Na2LiHgF6 [P1] / r2SCAN meta-GGA / electron effective mass along an axis tilted 2 degrees from [01−1]: 7.3 m₀
RbTlCO3 [C2/m] / r2SCAN meta-GGA / electron effective mass along b: 0.49 m₀ / effective mass of conduction electrons along a direction inclined 6° to the reciprocal lattice vector a*: 1.8 m₀ / conduction-band effective mass at 6° from the c axis: 20 m₀